Computed values

Task: estimate the r²SCAN result for calcium fluoride hydride (F-43m).
Answer: constant-volume dP/dT at 300 K calculated with the r2SCAN functional 3.44 MPa/K

Task: estimate the r²SCAN result for BaZr(BO3)2 (R-3).
Answer: constant-volume dP/dT at 300 K calculated with the r2SCAN functional 1.15 MPa/K and absolute value of the r²SCAN thermal pressure coefficient γV at 300 K 1.15 MPa/K

Task: estimate the r²SCAN result for SrBrCl (P-62m).
Answer: constant-volume dP/dT at 300 K calculated with the r2SCAN functional 3.01 MPa/K